Within DFT (r2SCAN), Ge1 Y3 (space group Pnma) (no spin) is found to have a calculated energy gap of 0.00 eV. Within DFT (r2SCAN), Au2 Er2 In1 (space group P4/mbm) (remark: 4f levels left out) is found to have a calculated energy gap of 0.00 eV. Within DFT (r2SCAN), O4 Sb1 Y1 (space group P-1) is found to have a max. principal κL (300 K, BTE, r2SCAN) of 6.45 W/(m·K). Within SevenNet-l3i5 (machine-learned potential), Ag1 B1 Te2 (space group I-42d) is found to have a bulk modulus K of 41 GPa. Within r2SCAN+rVV10 with HSE06 band edges, Al on Ga's site in GaAlTe3 (space group Cc) (in the growth that favours it most) is found to have a defect formation energy ΔHD,q (q = 0, EF = EV) of 0.00 eV and a defect formation energy ΔHD,q (q = -2, EF = EV) of 3.49 eV. Al1 Au6 Sr2 Zn1 (space group C2/m) was studied in DFT (r2SCAN), where its partial DOS of Sr 4d states at EF per eV and Sr atom equals 0.44, its partial DOS of Au 5d states at EF per eV and Au atom equals 0.079, its partial DOS of Zn 3d states at EF per eV and Zn atom equals 0.007 and its partial DOS of Al 3p states at EF per eV and Al atom equals 0.56. Within r2SCAN+rVV10, Sn2Te2Se (space group R-3m) is found to have a Wulff shape elongation of 1, a flatness of the Wulff polyhedron of 2.328, a fraction of the Wulff shape covered by the predominant {hkl} family of 45 %, a Wulff-averaged surface energy of 0.31 J m-2, a ΔEf (5 nm particle) of -0.213 eV/atom and a Wadell sphericity of the Wulff polyhedron of 0.83. Within PBEsol against the same mixture relaxed again, In1 La2 Rh2 (space group C2/c) (compare: mixture) is found to have a ΔE vs. competing-phase mixture (PBEsol) of 18 meV/atom. CuAu-ordered GaAlN2 was studied in DFT (LDA), where its cell volume per atom equals 10.7 Å^3/atom. Within DFT (r2SCAN), Pd4Pt3Sn (space group C2/m) is found to have a calculated band gap including spin-orbit coupling of 0.00 eV. Within PBEsol+DMFT at 600 K with a fixed double counting, paramagnetic, Hf1 O1 Ti2 (space group Cmmm) is found to have a calculated paramagnetic-phase band gap from dynamical mean-field theory of 0.0 eV, a ratio of the DMFT effective mass to the band mass of 1.13, a DMFT electronic specific heat coefficient per formula unit of 5.7 mJ/(mol K²), an equal-time local moment from DMFT of 1.59 Bohr magnetons and a long-time μ_loc (DMFT) of 0.10 Bohr magnetons. Within HSE06 with spin–orbit coupling, p-type transport in Ag1 Ba1 Sb1 (space group P6_3/mmc) is found to have a 900 K Seebeck coefficient when doped to 1e+18 carriers per cubic centimeter of 82 uV/K, a 900 K Seebeck coefficient when doped to 1e+19 carriers per cubic centimeter of 177 uV/K and a 900 K Seebeck coefficient when doped to 1e+20 carriers per cubic centimeter of 108 uV/K.